Simulation summary

With DFT-r2SCAN, we obtain for KAg₃HfS₄ in P-43m, #215 a crystal density of 4.52 g/cc and an energy of cohesion of 4.00 eV atom⁻¹.